Simulation summary

[BEEF-vdW] Nb2CN [P63/mmc]: volume of the conventional unit cell (Z = 2) = 90.32 Å³, volume per atom = 11.29 Å³
[PET-OMAD-S (machine-learned potential)] beta-Ca: volume of the conventional unit cell (2 atoms) = 80.10 Å³
[DFT (PBEsol)] Sn5S2Te3 [R-3m]: volume of the conventional unit cell (hexagonal axes, 30 atoms) = 835.8 Å³
[r2SCAN meta-GGA] Sr3Cu4Sb4 [Immm]: volume of the conventional unit cell (Z = 2) = 512.6 Å³